Simulation summary

Within r2SCAN+rVV10, the mercury platinum fluoride Hg₂PtF₆ [R3̄] is found to have a theoretical density of 8.53 g cm⁻³, an energy above the convex hull of competing phases of 68 meV per atom and a crystal binding energy relative to isolated atoms of 2.91 eV atom⁻¹.
Within DFT-r2SCAN, the scandium vanadium nickel germanide ScVNi₂Ge₂ [P4̄m2] is found to have a theoretical density of 6.57 g cm⁻³, an energy above the convex hull of competing phases of 33 meV per atom and a crystal binding energy relative to isolated atoms of 4.88 eV atom⁻¹.
Within DFT-r2SCAN, LiMoSiAs [P4/nmm] is found to have a theoretical density of 5.89 g cm⁻³, an energy above the convex hull of competing phases of 150 meV per atom, a crystal binding energy relative to isolated atoms of 4.08 eV atom⁻¹ and a DOS at the Fermi level of 0.25 per eV per atom.
the cesium rhodium zinc phosphide CsRh₄Zn₂P₂ [P4/mmm] was studied in DFT-r2SCAN, where its theoretical density equals 7.31 g cm⁻³, its energy above the convex hull of competing phases equals 47 meV per atom, its crystal binding energy relative to isolated atoms equals 4.21 eV atom⁻¹ and its DOS at the Fermi level equals 0.28 per eV per atom.